Computed values

* In2CuAgS4 (space group P1, No. 1): MACE-MPA-0 (machine-learned potential) cell volume (16 atoms) 376.5 Å³
* K2AsF5 (space group I4mm, No. 107): PBEsol cell volume (Z = 2) 272.8 Å³
* ZrBaNaSbO6 (space group P4/nmm, No. 129): HSEsol cell volume 262.6 Å³, number of atoms in the cell 20
* Y2CuO2 (space group I4/mmm): MACE-MPA-0 (machine-learned potential) cell volume 184.8 Å³, number of atoms in the cell 10
* Zn2Be4S3Se3 (space group P3m1, No. 156): r²SCAN cell volume 210.8 Å³, number of formula units Z 1, volume per atom 17.57 Å³
* ZrGeSi2O8 (space group P3m1, No. 156): r²SCAN cell volume 248.2 Å³, number of atoms in the cell 12
* Au2Pd10SeS (space group I4/mmm, No. 139): r²SCAN cell volume 447.1 Å³, number of formula units Z 2
* PbAs2Ta2O9 (space group I4/mmm, No. 139): MACE-MPA-0 (machine-learned potential) cell volume (28 atoms) 377.3 Å³
* LiYS2 (space group R-3m): SG4 cell volume (hexagonal axes) 233.9 Å³, number of atoms in the cell 12
* SrMgF4 (space group I41/a): PBEsol cell volume (24 atoms) 336.9 Å³, volume per atom 14.04 Å³
* orthorhombic LaScO3 (space group Pnma): vdW-DF-cx cell volume 262.6 Å³, number of formula units Z 4
* CuAgO (space group P21/m, No. 11): PBEsol cell volume (12 atoms) 176.1 Å³, volume per atom 14.67 Å³
* In2ScYTe4 (space group P2/m, No. 10): r2SCAN+rVV10 cell volume (Z = 1) 253.0 Å³, volume per atom 31.63 Å³
* Ru3CrTi4 (space group P4/mmm, No. 123): r²SCAN cell volume 115.4 Å³, number of formula units Z 1
* Ba4Te3S (space group Pm-3m, No. 221): PBEsol cell volume (8 atoms) 316.8 Å³
* OsMn3N (space group Pm-3m, No. 221): r²SCAN cell volume (Z = 1) 59.70 Å³
* W2BiCuO8 (space group P1, No. 1): PET-MAD-S 1.6+D3(BJ) (machine-learned potential) (remark: doubtful) cell volume (12 atoms) 157.3 Å³
* La2MgY (space group Fm-3m, No. 225): MS-PBEl cell volume 532.4 Å³, number of formula units Z 4
* Sn2Zn2SeTe3 (space group P3m1): rev-vdW-DF2 cell volume (8 atoms) 278.6 Å³
* GaP (space group C2/m, No. 12): PBEsol cell volume (Z = 4) 161.5 Å³
* sigma-phase AlTa2: revTPSS cell volume 500.7 Å³, number of atoms in the cell 30
* LiBC3 (space group Fmmm): r²SCAN cell volume 345.2 Å³, number of formula units Z 8
* Zn2CuBSe4 (space group C2, No. 5): PBEsol cell volume (Z = 2) 308.9 Å³
* Al3In3Ag2Co2 (space group Pm, No. 6): PBEsol cell volume 173.4 Å³, number of atoms in the cell 10